Computed values

r²SCAN+SOC gives KYHgS3 [Cmcm] a valence-band spin splitting of 0.00 meV, a linear spin-splitting coefficient for holes of 0.00 eV Å, a spin-orbit-induced spin splitting in the conduction band of 0.00 meV and a CB spin-splitting coefficient α of 0.00 eV Å. r²SCAN+SOC gives Tl2U3TiO12 [R-3m] a valence-band spin splitting of 0.00 meV, a linear spin-splitting coefficient for holes of 0.00 eV Å, a spin-orbit-induced spin splitting in the conduction band of 0.00 meV and a CB spin-splitting coefficient α of 0.00 eV Å. r²SCAN+SOC predicts that BaZnO2 [R-3m] has a valence-band spin splitting of 0.00 meV, a linear spin-splitting coefficient for holes of 0.00 eV Å, a spin-orbit-induced spin splitting in the conduction band of 0.00 meV and a CB spin-splitting coefficient α of 0.00 eV Å. r²SCAN+SOC predicts that SrBiSe2F [P4/nmm, tetragonal] has a valence-band spin splitting of 0.00 meV, a linear spin-splitting coefficient for holes of 0.00 eV Å, a spin-orbit-induced spin splitting in the conduction band of 0.00 meV and a CB spin-splitting coefficient α of 0.00 eV Å.